Computed values

* LaCaNaH6 in P3, no. 143: r2SCAN ΔE_hull 14 meV/atom, atomization energy per atom 2.93 eV atom⁻¹, crystallographic density Dx 3.03 g/cm3